- Hg2Zn3Te5 in C2: r2SCAN+rVV10 total magnetic moment per atom 0.00 μB per atom
- Zn<sub>2</sub>IrLa<sub>8</sub> in C2/m, #12: r²SCAN width of the hyperbolic region 0.00 eV, mean interband ε″ (800–2500 nm) 52
- GaNb<sub>3</sub>N in Cmcm, #63: r²SCAN Drude plasma frequency 3.75 eV, Fermi velocity v<sub>F</sub> (rms) 4.19 ×10⁵ m/s, product of resistivity and mean free path 15.9 ×10⁻¹⁶ Ω m², minimum plasma frequency 3.10 eV, largest intraband plasma frequency 4.74 eV, electrical resistivity times electron mean free path (ρ·λ) for transport along the best axis 10.5 ×10⁻¹⁶ Ω m²
- Ga<sub>5</sub>CuTe<sub>8</sub> in C2, #5: r2SCAN+rVV10 shifted to the HSE06 gap calculated absorption onset relative to the band gap 0.71 eV, direct optical absorption onset E<sub>onset</sub> at 10 μm⁻¹ 2.11 eV, linear absorption coefficient (direct transitions, 589 nm) 9.5 per μm, maximum theoretical PV efficiency for a 0.5-micrometer-thick absorber (direct absorption only) 17.4 %
- FePt(001) [P4/mmm]/Sm<sub>2</sub>O<sub>2</sub>Se(01-11) [P-3m1] stack: r2SCAN+rVV10 minimum atom–atom distance between film and substrate 2.15 angstrom, interface dipole 1.48 eV
- SrHBr in P4/nmm, #129, holes: r2SCAN + SOC maximum S²σ/τ at 300 K 14 ×10¹⁰ W/(m K² s), maximum S²σ/τ at 600 K 34 ×10¹⁰ W/(m K² s), maximum S²σ/τ at 900 K 46 ×10¹⁰ W/(m K² s)
- ReNa<sub>3</sub>Rb<sub>2</sub>O<sub>6</sub> in C2/m, #12, point defect Co<sub>Re</sub>: r2SCAN with HSE06 band edges (remark: further charges may be stable) zero-phonon energy for electron capture at a centre of charge +1 1.97 eV, reorganisation energy λ for electron capture by a centre of charge +1 0.71 eV, ⟨ħω⟩ (e⁻ capture, initial q = +1) 98 meV, classical barrier for nonradiative electron capture in the +1 charge state 0.56 eV, emission maximum assuming radiative electron capture by a center of charge +1 1.26 eV, emission linewidth at 300 K for electron capture by the +1 charge state 0.63 eV
- ordered AgGaS<sub>0.5</sub>Te<sub>1.5</sub> in C2, #5, P = 3 GPa: WC atomic volume 26.0 Å3/atom
- MoV<sub>5</sub> in C2/m, #12: r²SCAN (remark: without LO-TO splitting) highest-frequency Γ mode without LO–TO splitting 268 cm-1
- NiLiNa<sub>2</sub>H<sub>6</sub> in Fm-3m, #225, P = 6 GPa: v2-sregTM near-Fermi-level density of states (DOS, window half-width ≈ 0.2 eV) 0.260 states/eV per atom
- 2H-GaAgO<sub>2</sub>, holes: r2SCAN + SOC (remark: The undoped crystal's own electrons and holes change the coefficient by 10 μV/K or more up to 10¹⁸ per cm³ at 900 K, and the second set's often at heavier doping and lower temperature too. Those values hang on the gap, and on giving electrons and holes the same relaxation time. r2SCAN usually makes a gap too narrow. HSE06 gives these bands a gap of 2.05 eV) thermoelectric power at 900 K and a carrier density of 1e+18 cm⁻³ 634 μV/K, thermoelectric power at 900 K and a carrier density of 1e+19 cm⁻³ 655 μV/K, thermoelectric power at 900 K and a carrier density of 1e+20 cm⁻³ 459 μV/K, thermoelectric power at 900 K and a carrier density of 1e+21 cm⁻³ 260 μV/K
- SmScO3 in Pnma: B3LYP formation energy per atom -3.84 eV atom⁻¹
- InSe in Pnnm: r2SCAN+rVV10 averaged In self-IFC 107 N/m, averaged Se self-IFC 107 N/m
- Te in R-3, #148: r2SCAN + SOC (remark: The undoped crystal's own electrons and holes change the coefficient by 10 μV/K or more up to 10¹⁸ per cm³ at 600 K and up to 10²⁰ at 900 K, and the second set's often at heavier doping and lower temperature too. Those values hang on the gap, and on giving electrons and holes the same relaxation time. r2SCAN usually makes a gap too narrow. HSE06 gives these bands a gap of 0.77 eV) ratio of a-axis electrical conductivity to relaxation time at 300 K without doping 0.00022 ×10¹⁸ per Ω m s, ratio of a-axis electrical conductivity to relaxation time at 600 K without doping 0.16 ×10¹⁸ per Ω m s, ratio of a-axis electrical conductivity to relaxation time at 900 K without doping 1.9 ×10¹⁸ per Ω m s, c-axis electrical conductivity per relaxation time σ/τ of the undoped material at 300 K 7.7e-05 ×10¹⁸ per Ω m s, c-axis electrical conductivity per relaxation time σ/τ of the undoped material at 600 K 0.061 ×10¹⁸ per Ω m s, c-axis electrical conductivity per relaxation time σ/τ of the undoped material at 900 K 0.72 ×10¹⁸ per Ω m s
- Ru<sub>3</sub>Mn in Pmmn, #59, 99Ru Mössbauer spectrum: r²SCAN average isomer shift relative to Ru metal 0.03 mm/s
- C<sub>14</sub>H<sub>10</sub>MnN<sub>6</sub>O<sub>4</sub> in Cc, #9: r2SCAN+rVV10 atomic volume 11.3 Å3/atom